| Compound | Symmetry | Method | Result |
|---|---|---|---|
| Mg$_2$SrBa$_2$As$_4$ | No. 12 | rev-vdW-DF2 | unit cell volume 521.0 Å³; number of formula units Z 2 |
| ZnCdN4F4 | C2/m | r2SCAN+D3(BJ) | unit cell volume 296.9 Å³; number of atoms in the cell 20 |